Computed values

Within MACE-MPA-0+D3(BJ) (machine-learned potential), SiO2 [P1] is found to have a cell volume V (Z = 4) of 206.5 Å³.
AuNi9Sb2 [P4/mmm, tetragonal] was studied in SevenNet-l3i5 (machine-learned potential), where its cell volume V (12 atoms) equals 153.5 Å³ and its volume per atom equals 12.79 Å³.
Re2Hf5 [P63/mmc, hexagonal] was studied in DFT (r2SCAN), where its cell volume V equals 564.2 Å³ and its number of atoms in the cell equals 28.
Ga6P2AsSb3 [P3m1, trigonal] was studied in r2SCAN+rVV10, where its cell volume V (Z = 1) equals 294.8 Å³ and its volume per atom equals 24.57 Å³.
Within DFT (r2SCAN), ScMg6In3B8 [P-6m2] is found to have a cell volume V of 248.9 Å³, a number of formula units Z of 1 and a volume per atom of 13.83 Å³.
Ge3Si5 [R3m] was studied in DFT (r2SCAN), where its cell volume V (hexagonal axes) equals 504.8 Å³, its number of formula units Z equals 3 and its volume per atom equals 21.03 Å³.
Within PET-OMAD-S (machine-learned potential), rock-salt YSe is found to have a cell volume V of 184.2 Å³, a number of atoms in the cell of 8 and a volume per atom of 23.02 Å³.
SnTi2 [P63/mmc, hexagonal] was studied in WC, where its cell volume V equals 107.3 Å³ and its number of atoms in the cell equals 6.
Nb6Cr [C2/m] was studied in hybrid DFT (HSE06), where its cell volume V equals 237.6 Å³ and its number of atoms in the cell equals 14.
Within PET-MAD-S 1.6 (machine-learned potential), NbTa3C4 [Pmmm, orthorhombic] is found to have a cell volume V of 89.15 Å³ and a number of atoms in the cell of 8.
Mn3ClF [P3m1] was studied in DFT (r2SCAN), where its cell volume V (Z = 1) equals 86.05 Å³ and its volume per atom equals 17.21 Å³.
akimotoite (MgSiO3) [R-3, rhombohedral] was studied in PBE+D3, where its cell volume V (hexagonal axes) equals 265.5 Å³ and its number of atoms in the cell equals 30.
Within DFT (r2SCAN), GaInAg2O4 [P-3m1, trigonal] is found to have a cell volume V (8 atoms) of 107.1 Å³ and a volume per atom of 13.39 Å³.
InTl2ScCl6 [R3, rhombohedral] was studied in PET-OMat-S (machine-learned potential), where its cell volume V (hexagonal axes, Z = 3) equals 993.5 Å³.
Ga2AlIn3P6 [P31m, trigonal] was studied in DFT (PBEsol), where its cell volume V (Z = 1) equals 272.8 Å³.
BeZr3B3N [R3m, rhombohedral] was studied in DFT (r2SCAN), where its cell volume V (hexagonal axes, Z = 3) equals 268.3 Å³ and its volume per atom equals 11.18 Å³.
Within DFT (r2SCAN), MgHf4S8 [C2/m] is found to have a cell volume V of 556.7 Å³, a number of atoms in the cell of 26 and a volume per atom of 21.41 Å³.
BaTl4SBr4 [I4/mmm, tetragonal] was studied in DFT (r2SCAN), where its cell volume V equals 726.0 Å³, its number of formula units Z equals 2 and its volume per atom equals 36.30 Å³.
Within r2SCAN+D4, NbHfI6 [P-62m, hexagonal] is found to have a cell volume V of 615.5 Å³ and a number of formula units Z of 2.
Al14Ca12O33 [I-4, tetragonal] was studied in HSE06+D3, where its cell volume V equals 1677 Å³, its number of atoms in the cell equals 118 and its volume per atom equals 14.21 Å³.
Zn2HgMgO4 [Pmm2, orthorhombic] was studied in DFT-LDA, where its cell volume V equals 100.6 Å³ and its number of formula units Z equals 1.
Within SevenNet-0 (machine-learned potential), Ta4WCr [P4/mmm] is found to have a cell volume V (Z = 1) of 100.7 Å³.
Within DFT (PBEsol), IrRh4Al5 [P4/mmm] is found to have a cell volume V (Z = 1) of 131.7 Å³ and a volume per atom of 13.17 Å³.
Within r2SCAN+U, FeNd2RaO5 [I4/mcm, tetragonal] is found to have a cell volume V (Z = 4) of 549.4 Å³.
UNa2F8 [I4/mmm, tetragonal] was studied in DFT (r2SCAN), where its cell volume V (Z = 2) equals 316.4 Å³.
CuPt-ordered In2AsSb [R3m] was studied in WC, where its cell volume V (hexagonal axes) equals 381.0 Å³, its number of formula units Z equals 3 and its volume per atom equals 31.75 Å³.
Within DFT (PBEsol), W3CrB4 [Imm2] is found to have a cell volume V (Z = 2) of 156.8 Å³.
V4AgSe8 [F-43m, cubic] was studied in DFT (r2SCAN), where its cell volume V equals 1108 Å³ and its number of atoms in the cell equals 52.
ZnAuY2Si2 [P-6m2, hexagonal] was studied in SevenNet-0 (machine-learned potential), where its cell volume V equals 122.5 Å³ and its number of atoms in the cell equals 6.
Within DFT (r2SCAN), Al7BN8 [P3m1, trigonal] is found to have a cell volume V (Z = 1) of 156.7 Å³.
Ga2SrSe4 [Cccm, orthorhombic] was studied in vdW-DF-cx, where its cell volume V equals 756.7 Å³ and its number of atoms in the cell equals 28.
VTiZrN3 [Imm2, orthorhombic] was studied in DFT (r2SCAN), where its cell volume V (Z = 2) equals 121.9 Å³.